Computed values

When AgCu$_{3}$Rb$_{2}$Fr$_{2}$Te$_{4}$ (Cm, monoclinic) is calculated with r²SCAN, the m$_{h}$* (harmonic average over directions) is 0.210 m_0, the frequency of the highest optical mode at Γ in the computed cell is 176.6 cm-1 and the ΔE$_{mix}$ vs. P-3m1 FrRbAg$_{2}$Te$_{2}$ and P-3m1 FrRbCu$_{2}$Te$_{2}$ is 10.36 meV atom⁻¹.

We ran PBEsol+D3(BJ) on Cd3BiCl3 (Pm) (remark: doubtful: the cells may differ in a second way, such as a distortion that only some of them made, so their differences needn't come from the stated change) and found that its m$_{h}$* (harmonic average over directions) is 0.211 m_0.

We ran GGA-PBEsol on Ca$_{5}$SrSe$_{6}$ (C2/m, monoclinic) and found that its m$_{h}$* (harmonic average over directions) is 0.380 m_0, its G$_{VRH}$ is 33.50 GPa, its Hill Young's modulus E$_{H}$ is 82.39 GPa, its Poisson's ratio (Hill) is 0.230 and its longitudinal sound speed in the polycrystalline material is 4.853 km s⁻¹.

We ran MGGAC on Sn$_{2}$HfGeO$_{8}$ (Cmm2, orthorhombic) and found that its m$_{h}$* (harmonic average over directions) is 1.608 m_0.

We ran GGA-PBEsol on Rb4OBrI (#107) (remark: doubtful) and found that its m$_{h}$* (harmonic average over directions) is 1.185 m_0.

We ran rVV10 on C4H8N2S2 (C2/c) (at 6 GPa) and found that its m$_{h}$* (harmonic average over directions) is 1.986 m_0.

When Al7As3Sb4 (R3m) is calculated with r²SCAN, the m$_{h}$* (harmonic average over directions) is 0.285 m_0.

We ran MVS on alpha-AgGaO2 (R-3m) (+2.25% biaxial strain in the (0001) plane) (remark: doubtful) and found that its m$_{h}$* (harmonic average over directions) is 1.189 m_0.

When W3S2Se2Te2 (P3m1) (at 1 GPa) is calculated with TASK, the m$_{h}$* (harmonic average over directions) is 0.967 m_0.

When NiMnS$_{2}$O$_{8}$ (P-3m1, trigonal) is calculated with HSE (remark: doubtful), the m$_{h}$* (harmonic average over directions) is 1.770 m_0.

When GeS2 (P21/c) is calculated with rev-vdW-DF2, the m$_{h}$* (harmonic average over directions) is 0.704 m_0.

When PdLa$_{4}$O$_{8}$ (Cmmm, orthorhombic) is calculated with r2SCAN+rVV10 (remark: doubtful), the m$_{h}$* (harmonic average over directions) is 3.322 m_0.

We ran r²SCAN on GaMg$_{2}$SbN$_{4}$ (Pmn2$_{1}$, orthorhombic) (remark: doubtful) and found that its m$_{h}$* (harmonic average over directions) is 0.739 m_0.

We ran r²SCAN on NbTaLu$_{2}$N$_{4}$O$_{2}$ (Pm, monoclinic) (remark: doubtful) and found that its m$_{h}$* (harmonic average over directions) is 1.557 m_0.

We ran HLE16 on C$_{20}$H$_{16}$ (P-1, triclinic) (at 1.5 GPa) (remark: doubtful) and found that its m$_{h}$* (harmonic average over directions) is 3.548 m_0.

When Au$_{3}$Na$_{2}$KC$_{6}$ (C2/m, monoclinic) is calculated with EV93, the m$_{h}$* (harmonic average over directions) is 0.815 m_0.